DFT (r2SCAN) gives a Sc3C2(40-1) slab (space group #12) a surface energy per unit area of 1.32 J m⁻². DFT (r2SCAN) predicts that Li2CeF6 (space group #162) has an E_hull of 3 meV per atom, an E_coh of 5.01 eV/atom and a calculated density of 4.15 g/cm³. r2SCAN+U+rVV10 predicts that CaVBr4 (space group #12) has a hole effective mass along b of 3.5 m_e and a hole mass 30° off the ab-plane normal of 5.6 m_e. DFT (r2SCAN) predicts that NiAlSi (space group #62) has an imaginary part of the interband dielectric function at 0.5 eV of 60, an imaginary part of the interband dielectric function at 0.75 eV of 25, an imaginary part of the interband dielectric function at 1 eV of 9.8, an imaginary part of the interband dielectric function at 1.25 eV of 5.1, an imaginary part of the interband dielectric function at 1.5 eV of 3.6 and an imaginary part of the interband dielectric function at 2 eV of 4.7. DFT (r2SCAN) predicts that Rb2SeOF4 (space group #63) has an elastic stiffness C11 of 55.1 GPa, an elastic stiffness C12 of 16.9 GPa, an elastic stiffness C13 of 25.5 GPa, an elastic stiffness C22 of 30.2 GPa, an elastic stiffness C23 of 16.1 GPa and an elastic stiffness C33 of 51.8 GPa. DFT (r2SCAN) gives CaTa2O3(PO4)2 (space group #15) (calculated at 300 K) a lattice thermal conductivity κ_L of an individual 100 nm crystallite along the a axis of 2.8 W/(m·K), a lattice thermal conductivity along the b axis within a single 100 nm grain of 1.7 W/(m·K) and a phonon thermal conductivity in the c direction inside one 100 nm grain of 2.5 W/(m·K). r2SCAN + spin-orbit coupling predicts that holes in K3Cu3P2 (space group R-3m) (remark: The undoped crystal's own electrons and holes change the coefficient by 10 μV/K or more up to 10¹⁸ per cm³ at 900 K, and the second set's often at heavier doping and lower temperature too. Those values hang on the gap, and on giving electrons and holes the same relaxation time. r2SCAN usually makes a gap too narrow. HSE06 gives these bands a gap of 2.08 eV) has a peak τ-scaled power factor σS²/τ at 300 K of 19 ×10¹⁰ W/(m K² s), a peak τ-scaled power factor σS²/τ at 600 K of 37 ×10¹⁰ W/(m K² s) and a peak τ-scaled power factor σS²/τ at 900 K of 41 ×10¹⁰ W/(m K² s). DFT (r2SCAN) predicts that BaCa2Zn2Si2 (space group #166) has a bare intraband plasma frequency ħω_p of 2.80 eV, a lowest principal unscreened plasma frequency of 1.33 eV, a lowest plasmon excitation energy of 11.92 eV, a total solar absorptance of an opaque surface of 55 %, a visible light transmission (VLT) through a 10 nm film of 23 % and a bandwidth of hyperbolic dispersion of 0.16 eV. r2SCAN+rVV10 predicts that NbAsPCl13 (space group Cmc21) has a mean Nb Bader volume of 10.7 Å^3, a mean As Bader volume of 18.2 Å^3, a mean P Bader volume of 5.8 Å^3 and a mean Cl Bader volume of 30.8 Å^3. r2SCAN+rVV10 predicts that NbS2Br2 (space group #12) has a calculated monolayer band gap of 1.88 eV and a calculated smallest direct gap of the isolated layer of 1.90 eV. SOGGA predicts that Al4PAs2Sb (space group #160) (uniaxial strain ε = +1% along [0001]) has a strain energy of 0.840 meV per atom and a uniaxial normal stress (compression negative) of 1.180 GPa. PBEsol+DMFT predicts that Cs2LiMnI6 (space group P-3m1) has a largest screened d-shell local moment in the paramagnetic phase of 4.418 Bohr magnetons and a highest instantaneous on-site magnetic moment of the d electrons of 4.496 Bohr magnetons.